Calculated properties

Calculations on the RhSn–diamond (110) interface with r2SCAN with HSE06 band edges (remark: this method failed its lab check) yield an electron barrier of 4.28 eV and a hole barrier of 1.02 eV.
Calculations on monolayer antimonene on MoSi2(110) with r2SCAN+rVV10 with HSE06 band edges (remark: this method failed a lab check: a barrier's change between two contacts, against spectra) yield an electron barrier of 0.601 eV and a hole barrier of 0.868 eV.
With r2SCAN with hybrid band edges, we obtain for amorphous Hf0.8Ga0.2O1.9 on InAlAs2 (remark: a learned potential made the glass; this method failed its lab check) an electron barrier of 1.447 eV and a hole barrier of 2.91 eV.
Calculations on the Fm-3m Cu (111)/Pc Ag2ZnSiS4 (010) interface with r2SCAN+rVV10 with HSE06 band edges (remark: this method failed a lab check: a barrier's change between two metals on one substrate) yield an electron barrier of 1.25 eV and a hole barrier of 1.73 eV.
With r2SCAN+rVV10 with HSE06 band edges, we obtain for single-layer TiS3 on a VTe2 electrode (remark: this method failed a lab check: a barrier's change between two contacts, against spectra) an electron barrier of 0.383 eV and a hole barrier of 0.732 eV.
Calculations on the Ti5Si3–Si (001) interface with r2SCAN with HSE06 band edges (remark: this method failed a lab check: a barrier's change on adding atoms) yield an electron barrier of 0.264 eV and a hole barrier of 0.855 eV.
With r2SCAN+rVV10 with HSE06 band edges, we obtain for the P6_3/mmc Zr (0001)/I4_1/a SrWO4 (101) interface (remark: this method failed a lab check: a barrier's change between two metals on one substrate) an electron barrier of 0.87 eV and a hole barrier of 5.08 eV.
With r2SCAN+rVV10 with HSE06 band edges, we obtain for monolayer SnSe on NbN(100) (remark: the sheet didn't stay whole; this method failed a lab check: a barrier's change between two contacts, against spectra) an electron barrier of 0.200 eV and a hole barrier of 1.35 eV.
With r2SCAN with HSE06 band edges, we obtain for the ZrNi3–4H-SiC (0001) interface (remark: this method failed its lab check) an electron barrier of 1.31 eV and a hole barrier of 1.83 eV.
Calculations on single-layer HfSe2 on a Ru (11-20) electrode with r2SCAN+rVV10 with HSE06 band edges (remark: this method failed a lab check: a barrier's change between two contacts, against spectra) yield an electron barrier of 0.413 eV and a hole barrier of 0.723 eV.
Calculations on Pm-3m BaMoO3(110) on I-42d CdSnP2(110) with r2SCAN+rVV10 with HSE06 band edges (remark: this method failed a lab check: a barrier's change between two metals on one substrate) yield an electron barrier of -0.13 eV and a hole barrier of 1.33 eV.
With r2SCAN with hybrid band edges, we obtain for amorphous Hf0.8B0.2O1.9 on GaN (remark: a learned potential made the glass; this method failed a lab check: barrier for electrons) an electron barrier of 2.067 eV.
Calculations on the RuAl–ZnSe (001) interface with r2SCAN with HSE06 band edges (remark: this method failed a lab check: a barrier's change between two contacts on one III–V crystal; this method failed a lab check: a barrier's change between two nitrides or other such compounds on Si or Ge) yield an electron barrier of 1.10 eV and a hole barrier of 1.19 eV.
With r2SCAN with HSE06 band edges, we obtain for the YPt2–ZnO (000-1) interface (remark: this method failed its lab check) an electron barrier of -0.09 eV and a hole barrier of 2.59 eV.
With r2SCAN with HSE06 band edges, we obtain for the ZrNi2Ga–3C-SiC (001) interface (remark: this method failed its lab check) an electron barrier of 0.74 eV and a hole barrier of 1.49 eV.
Calculations on the I4/mmm TiAl3 (001)/Fd-3m MgRh2O4 (100) interface with r2SCAN+rVV10 with HSE06 band edges (remark: this method failed a lab check: a barrier's change between two metals on one substrate) yield an electron barrier of 1.76 eV and a hole barrier of 1.36 eV.
Calculations on the I4_1md NbAs (001)/P-4m2 AlGaAs2 (001) [zincblende (100)] interface with r2SCAN+rVV10 with HSE06 band edges (remark: this method failed a lab check: a barrier's change between two metals on one substrate) yield an electron barrier of 0.799 eV and a hole barrier of 0.951 eV.
Calculations on NiSi(001)/Si(001) interface with Sc substituted for Ni (1.12×10¹⁴ atoms/cm²) with HSE06 hybrid DFT (remark: another sort of site lies lower; a nearly equal site gives another shift; an idealized interface; the same calculation in r2SCAN failed its lab check) yield an electron barrier of 0.62 eV and a hole barrier of 0.53 eV.
Calculations on amorphous Si0.9Hf0.1O2 on InGaP2 with r2SCAN with hybrid band edges (remark: a learned potential made the glass; this method failed its lab check) yield an electron barrier of 3.768 eV and a hole barrier of 3.623 eV.
Calculations on LaOBr (001) with an Ir (001) overlayer with r2SCAN+rVV10 with HSE06 band edges yield an electron barrier of 1.88 eV.
Calculations on single-layer GaS on a Bi (01-12) electrode with r2SCAN+rVV10 with HSE06 band edges (remark: this method failed a lab check: a barrier's change between two contacts, against spectra) yield an electron barrier of 0.617 eV and a hole barrier of 2.66 eV.
With r2SCAN+rVV10 with HSE06 band edges, we obtain for P4/mmm CoPt(100) on Fm-3m ZrO2(110) (remark: this method failed a lab check: a barrier's change between two metals on one substrate) an electron barrier of 1.50 eV and a hole barrier of 3.50 eV.
With r2SCAN+rVV10 with HSE06 band edges, we obtain for the P6/mmm SrAg5 (0001)/P4_12_12 SiO2 (101) interface (remark: this method failed a lab check: a barrier's change between two metals on one substrate) an electron barrier of 2.74 eV and a hole barrier of 4.82 eV.
With r2SCAN+rVV10 with HSE06 band edges, we obtain for the P6_3/mmc Lu (0001)/C2/c ZrMo2O8 (11-1) interface (remark: this method failed a lab check: a barrier's change between two metals on one substrate) an electron barrier of 0.402 eV and a hole barrier of 3.93 eV.
With r2SCAN+rVV10 with HSE06 band edges, we obtain for the Fm-3m Au (110)/Ibam Ba2ZnBi2 (010) interface, fit 2 (remark: this method failed a lab check: a barrier's change between two metals on one substrate) an electron barrier of 0.208 eV and a hole barrier of -0.176 eV.
Calculations on the Fm-3m Ag (100)/Fm-3m KCl (100) interface with r2SCAN+rVV10 with HSE06 band edges (remark: this method failed a lab check: a barrier's change between two metals on one substrate) yield an electron barrier of 2.57 eV and a hole barrier of 4.02 eV.
With r2SCAN+rVV10 with HSE06 band edges, we obtain for the Im-3m Nb (110)/C2/m Ga2O3 (100) interface (remark: this method failed a lab check: a barrier's change between two metals on one substrate) an electron barrier of 0.11 eV and a hole barrier of 4.06 eV.
Calculations on the Ru–CdSe (10-10) interface with r2SCAN with HSE06 band edges (remark: this method failed a lab check: a barrier's change between two contacts on one III–V crystal; this method failed a lab check: a barrier's change between two nitrides or other such compounds on Si or Ge) yield an electron barrier of -0.218 eV and a hole barrier of 1.63 eV.
Calculations on amorphous Hf0.7Mg0.3O1.24N0.31 on SiGe with r2SCAN with hybrid band edges (remark: a learned potential made the glass; this method failed its lab check) yield an electron barrier of 1.957 eV and a hole barrier of 1.932 eV.
Calculations on diamond-structured C (110) with a Cu (111) overlayer with r2SCAN+rVV10 with HSE06 band edges yield an electron barrier of 4.02 eV.
With r2SCAN with HSE06 band edges, we obtain for ScGa on O-terminated diamond(001) (remark: this method failed its lab check) an electron barrier of 3.10 eV and a hole barrier of 2.20 eV.
Calculations on the P6_3/mmc Zr3Al3C5 (0001)/P-4m2 AlInAs2 (112) [zincblende (110)] interface with r2SCAN+rVV10 with HSE06 band edges (remark: this method failed a lab check: a barrier's change between two metals on one substrate) yield an electron barrier of 0.99 eV and a hole barrier of 0.41 eV.